Calculations on AuIn2 with r2SCAN yield a ΔV/V on formation from the elements of 1.14 %, a Δ_fH of -90.33 kJ/mol, an energy relative to competing phases of -55.62 kJ/mol, a Young's modulus E of 62.700 GPa, a modulus of hydrostatic compression of 67.5 GPa and a shear modulus G of 23.3 GPa.
With r2SCAN, we obtain for platinum germanide (Pt7Ge) [Fm-3m, #225] an energy above the ground-state hull of 37 meV per atom, a cohesive energy (E_coh) of 5.58 eV atom⁻¹, a N(E_F) of 1.12 per eV per atom, a band-structure Sommerfeld coefficient γ_band of 21.20 mJ/(mol K²), a theoretical density of 19.55 g/cm³ and a ΔH_f (incl. SOC) of -0.109 eV atom⁻¹.
With r2SCAN, we obtain for HfZrTiNi2Pd2As4 [Pm, #6] an energy above the ground-state hull of 27 meV per atom, a cohesive energy (E_coh) of 4.97 eV atom⁻¹, a N(E_F) of 0.16 per eV per atom, a band-structure Sommerfeld coefficient γ_band of 4.2 mJ/(mol K²), a theoretical density of 8.64 g/cm³ and a ΔH_f (incl. SOC) of -0.814 eV atom⁻¹.
Calculations on a slab cut parallel to the (110) plane of W2IrRh intermetallic (approximately 8 Å thick, with Co on the outermost Rh sites) with PBEsol+DMFT yield a Sommerfeld parameter γ of 11.952 mJ/(mol K²).
Calculations on niobium copper arsenide (Nb6CuAs2) [P-62m, #189] with PBEsol+DMFT yield a Sommerfeld parameter γ of 24.147 mJ/(mol K²).
With r2SCAN, we obtain for Nb6VSn [Cmmm] an energy above the ground-state hull of 62 meV per atom, a cohesive energy (E_coh) of 5.88 eV atom⁻¹, a N(E_F) of 0.84 per eV per atom, a band-structure Sommerfeld coefficient γ_band of 15.84 mJ/(mol K²), a theoretical density of 8.47 g/cm³ and a ΔH_f (incl. SOC) of -0.069 eV atom⁻¹.
Calculations on Nb6IrGa intermetallic [Pm-3, #200] with r2SCAN yield an energy above the ground-state hull of 6 meV per atom, a cohesive energy (E_coh) of 6.45 eV atom⁻¹, a N(E_F) of 0.84 per eV per atom, a band-structure Sommerfeld coefficient γ_band of 15.76 mJ/(mol K²), a theoretical density of 9.95 g/cm³ and a ΔH_f (incl. SOC) of -0.386 eV atom⁻¹.
With r2SCAN, we obtain for Al4As3Bi [P-43m] a softest optical mode frequency at q = 0 (negative if unstable) of 74.33 cm-1, an average linear thermal expansion coefficient at 300 K of 4.892 ppm/°C, a Grüneisen coefficient at a temperature of 300 K of 0.655, a heat capacity C_p at 300 K of 179.20 J/(mol K) and a S_298.15 of 235.36 J/(mol K).
Calculations on copper cobalt oxide (CuCo2O4) [Imma, #74] with r2SCAN+U yield a vibrational entropy S_vib at T = 50 K of 3.5 J/(mol K), a vibrational entropy S_vib at T = 100 K of 18.2 J/(mol K), a vibrational entropy S_vib at T = 200 K of 63.0 J/(mol K), a vibrational entropy S_vib at T = 298 K of 107.8 J/(mol K), a vibrational entropy S_vib at T = 600 K of 210.0 J/(mol K) and a vibrational entropy S_vib at T = 1000 K of 294.0 J/(mol K).
With r2SCAN+U, we obtain for cesium manganese fluoride (Cs2MnF5) [P4/mmm, #123] a Cv (T = 50 K) of 65.6 J/(mol K), a Cv (T = 100 K) of 112.8 J/(mol K), a Cv (T = 200 K) of 158.4 J/(mol K), a Cv (T = 298 K) of 176.8 J/(mol K), a Cv (T = 600 K) of 192.8 J/(mol K) and a Cv (T = 1000 K) of 196.8 J/(mol K).
With r2SCAN, we obtain for titanium nickel arsenide (Ti6NiAs2) [P-62m, #189] an energy above the ground-state hull of 0.0 meV per atom, a cohesive energy (E_coh) of 5.02 eV atom⁻¹, a N(E_F) of 0.80 per eV per atom, a band-structure Sommerfeld coefficient γ_band of 17.01 mJ/(mol K²) and a theoretical density of 5.89 g/cm³.
With PBEsol+DMFT, we obtain for NbPt7 intermetallic [P-1, #2] a Sommerfeld parameter γ of 13.808 mJ/(mol K²).
Calculations on Co5Se8 [F-43m] with PBEsol+DMFT yield a Sommerfeld parameter γ of 30.51 mJ/(mol K²).
With r2SCAN, we obtain for La3FeAlS7 [P63] a Cv (T = 50 K) of 77 J/(mol K), a Cv (T = 100 K) of 169 J/(mol K), a Cv (T = 200 K) of 248 J/(mol K), a Cv (T = 298 K) of 274 J/(mol K), a Cv (T = 600 K) of 293 J/(mol K) and a Cv (T = 1000 K) of 296 J/(mol K).
With r2SCAN+DMFT at 600 K with a fixed double counting, we obtain for chromium nickel carbide (Cr3Ni2C) [P4_132, #213] (double counting: fixed, bands: r2scan, kelvin: 600) a magnetic-ion contribution to the states at the poorer edge of the DMFT gap (0 if there is no gap or a wide band sets it) of 0.00 % and an electronic heat capacity coefficient by DMFT of 24 mJ/(mol K²).
Calculations on a (10-10) slab of NiCu5 intermetallic [P-3m1, #164] (film thickness 4.3 Å) with PBEsol+DMFT yield a Sommerfeld parameter γ of 10.560 mJ/(mol K²).